Calculated properties

DFT-r2SCAN run on TaPtZn (P-62m, no. 189) finished: Ta 5d orbital occupancy per atom = 4.3, centroid of the occupied Ta 5d PDOS (EF = 0) = -3.00 eV, Pt 5d orbital occupancy per atom = 8.9, centroid of the occupied Pt 5d PDOS (EF = 0) = -4.69 eV, Zn 3d orbital occupancy per atom = 9.9, centroid of the occupied Zn 3d PDOS (EF = 0) = -7.93 eV
DFT-r2SCAN run on UNiB4 (I4/mmm) finished: U 6d partial density of states at the Fermi level per eV per U atom = 0.22, U 5f partial density of states at the Fermi level per eV per U atom = 1.77, Ni 3d partial density of states at the Fermi level per eV per Ni atom = 0.52, B 2p partial density of states at the Fermi level per eV per B atom = 0.095
r2SCAN + spin-orbit coupling run on C10H13N3O3 (P2_1, no. 4) finished: r2SCAN band gap with spin-orbit coupling = 1.83 eV
r2SCAN+rVV10 shifted to the HSE06 gap run on TlThBr5 (Immm, no. 71) finished: static refractive index n(0) = 1.81, high-frequency dielectric constant = 3.27, index of refraction at 589 nm = 1.86, optical birefringence (λ → ∞) = 0.056, birefringence (λ = 589 nm) = 0.064, Abbe number (νd) = 21
DFT-r2SCAN run on HgGa4As4S (R3m, no. 160) finished: energy above the convex hull = 13 meV per atom, crystal binding energy relative to isolated atoms = 3.05 eV atom⁻¹, crystal density = 5.78 g/cm3, E_form (SOC) = -0.428 eV atom⁻¹
r2SCAN + spin-orbit coupling run on Ag2ZnSnTeS3 (Cm, no. 8) (remark: The undoped crystal's own electrons and holes change the coefficient by 10 μV/K or more up to 10¹⁹ per cm³ at 600 K and up to 10²⁰ at 900 K, and the second set's often at heavier doping and lower temperature too. Those values, of which some even have their sign reversed, hang on the gap, and on giving electrons and holes the same relaxation time. r2SCAN usually makes a gap too narrow. HSE06 gives these bands a gap of 0.89 eV) finished: thermoelectric power of the undoped crystal at room temperature with density-of-states scattering = -560 μV K⁻¹, thermoelectric power of the undoped crystal at 600 K with density-of-states scattering = -256 μV K⁻¹, thermoelectric power of the undoped crystal at 900 K with density-of-states scattering = -166 μV K⁻¹
r2SCAN + spin-orbit coupling run on C5H3NI2 (Fmm2, no. 42) finished: spin splitting of the valence band = 0.00 meV, k-linear spin-splitting coefficient of the valence band = 0.06 eV Å, spin-orbit-induced spin splitting in the conduction band = 3 meV, CB spin-splitting coefficient α = 0.18 eV Å
DFT-r2SCAN run on LaYZn2Ge2 (P6_3/mmc, no. 194) finished: formation energy = -0.8 eV atom⁻¹